Simulation summary

| Compound | Symmetry | Theory | Result |
|---|---|---|---|
| Mo5 W2 | I4/mmm, #139 | r²SCAN+SOC | cell volume V 220.1 Å³; number of atoms in the cell 14 |
| F12 Li2 V5 | P2, #3 | DFT (PBE) | cell volume 218.7 Å³; number of atoms in the cell 19 |
| Cu2 Fe1 Pt1 | P4mm, #99 | r2SCAN meta-GGA | unit-cell volume (Z = 1) 50.99 Å³ |
| Cu3MoSe4 | P-43m | r²SCAN+rVV10 | unit cell volume (Z = 1) 173.7 Å³; volume per atom 21.71 Å³ |
| Al4 As1 N2 P1 | Amm2, #38 | PET-OMat-S (machine-learned potential) | cell volume V (16 atoms) 248.2 Å³ |
| Si3 Sn1 | R3m, #160 | RPBE | unit cell volume (hexagonal axes) 292.9 Å³; number of formula units Z 3 |
| 3R-copper gallium oxide | - | MACE-MPA-0 (machine-learned potential) | volume of the conventional unit cell (hexagonal axes) 137.8 Å³; number of formula units Z 3 |
| Hf1 S1 Se1 | P3m1, #156 | r²SCAN+D3(BJ)+SOC | cell volume V 284.8 Å³; number of formula units Z 4 |
| B9 Hf3 Rb1 | P6/mmm, #191 | r2SCAN meta-GGA | unit cell volume (Z = 2) 314.1 Å³; volume per atom 12.08 Å³ |
| SrBi2TiO6 | R3 | DFT (PBEsol) | unit cell volume (hexagonal axes, Z = 3) 440.4 Å³ |
| Ga1 Li1 Pt1 Zr1 | F4̄3m, #216 | DFT (PBEsol) | unit-cell volume 246.7 Å³; number of formula units Z 4 |
| Br5 Mn1 Rb2 | I4mm, #107 | r²SCAN+U+rVV10 | cell volume V 555.0 Å³; number of atoms in the cell 16 |
| ordered Zr₂.₅Ti₀.₅GaC | Amm2, #38 | HSE06 hybrid DFT | unit cell volume (20 atoms) 342.8 Å³ |
| Fe1 Ge2 Ho1 | P2₁/m, #11 | r2SCAN meta-GGA | unit cell volume (Z = 2) 144.1 Å³ |
| Ba1 Sr1 | P3̄m1, #164 | DFT-LDA | unit-cell volume 205.5 Å³; number of formula units Z 2 |
| Cl6 Sr1 Ti1 | R3̄m, #166 | r2SCAN meta-GGA | unit cell volume (hexagonal axes) 785.6 Å³; number of formula units Z 3 |
| Al5 Co2 Ti1 | P2/m, #10 | rMS-RPBEl | volume of the conventional unit cell (8 atoms) 111.9 Å³ |
| B2 O1 Ti3 | C2/m, #12 | r²SCAN+D3(BJ)-ATM | unit cell volume (24 atoms) 256.4 Å³ |
| O8 P3 Rb1 | Pc, #7 | r2SCAN meta-GGA | conventional cell volume (24 atoms) 431.5 Å³ |
| NaGaH2 | Cmcm | r2SCAN meta-GGA | cell volume 228.1 Å³; number of atoms in the cell 16 |
| O2 Pd1 Zn1 | R3̄m, #166 | MACE-MPA-0 (machine-learned potential) | volume of the unit cell (hexagonal axes) 146.3 Å³; number of atoms in the cell 12 |
| orthoferrite SmFeO3 | Pnma | DFT (PBEsol) | volume of the conventional unit cell (20 atoms) 227.6 Å³; volume per atom 11.38 Å³ |
| CsBSe2 | R-3c | HSE06 hybrid DFT | cell volume (hexagonal axes) 2608 Å³; number of formula units Z 18 |
| In3 Mg2 Ru1 | R3̄m, #166 | r²SCAN+rVV10 | conventional cell volume (hexagonal axes, 18 atoms) 374.3 Å³; volume per atom 20.79 Å³ |
| Ga2 Gd1 Ir2 | P4/nmm, #129 | r2SCAN meta-GGA | unit cell volume 181.0 Å³; number of atoms in the cell 10 |
| Li2GeS3 | Cmc21 | r2SCAN meta-GGA | conventional cell volume (24 atoms) 490.3 Å³ |
| dicesium pentasulfide | C2/m, #12 | DFT (PBEsol) | cell volume (14 atoms) 402.4 Å³ |
| Ni1 O9 P3 | P1̄, #2 | r²SCAN+U | volume of the conventional unit cell 317.7 Å³; number of formula units Z 2 |
| O9 Se4 Zn2 | P2, #3 | r²SCAN+rVV10 | unit cell volume 241.3 Å³; number of formula units Z 1; volume per atom 16.09 Å³ |
| Gd4 Se3 Sn1 | I4/mmm, #139 | r²SCAN+rVV10 | cell volume V 416.5 Å³; number of formula units Z 2 |
| Li3 Np1 S3 | R3̄, #148 | r2SCAN meta-GGA | cell volume V (hexagonal axes) 855.5 Å³; number of formula units Z 6; volume per atom 20.37 Å³ |
| Co12 O35 Sr18 | P1, #1 | r2SCAN meta-GGA | unit cell volume (Z = 1) 893.8 Å³ |